Calculated properties

compound, space group, case, functional, remark, result
monoclinic TiW4, C2/m, -, PET-OMat-S (machine-learned potential), -, volume 16.1 Å³ per atom
monoclinic BiO(HCO2), P21/m, -, r2SCAN, without LO-TO splitting, top optical phonon 3083 cm⁻¹
CsRbCl2, Fm-3m, -, the Bethe-Salpeter equation (on r2SCAN's bands), -, binding energy of the lowest singlet exciton by the Bethe-Salpeter equation 0.818 eV; height of the first bright exciton above the lowest singlet 0.000 meV; separation of the lowest singlet from the first that isn't dark 0.000 meV; total oscillator strength of the first bright exciton 15.51 per nm³; best-polarised oscillator strength of the first bright exciton 15.5 per nm³
Sr3Fe3O8, Cmmm, -, r2SCAN, -, calculated band gap 0.00 eV
tetragonal Mg5InGa, P4/mmm, -, "r2SCAN, from the optical spectrum", -, plasma energy of the free electrons 5.03 eV
huntite-type LaFe3B4O12, -, (0001) plane strained biaxially by +1.5%, HSE06, not the ground state, calculated band gap 3.32 eV
hexagonal Ba3YRu2O9, P63/mmc, -, r2SCAN, -, volume 14.6 Å³ per atom
orthorhombic SrAcO2I, Cmcm, temperature: 300, "self-consistent phonons (a learned potential corrected by r2SCAN, on DFT's structure as the potential relaxed it when warm)", -, "lowest static frequency in the superlattice at 300 K by SCPH in a potential corrected to r2SCAN 12 cm⁻¹; static frequency of the softest mode that doubles the cell at 300 K by SCPH in a potential corrected to r2SCAN 18 cm⁻¹; static frequency of the lowest optical mode at Γ at 300 K by SCPH in a potential corrected to r2SCAN 39 cm⁻¹; static frequency of the lowest optical mode at Γ, if it's polar, at 300 K by SCPH in a potential corrected to r2SCAN 39 cm⁻¹; anharmonicity σ at 300 K by SCPH in a potential corrected to r2SCAN 0.22; volume at 300 K by SCPH in a potential corrected to r2SCAN 26.41 Å³ per atom"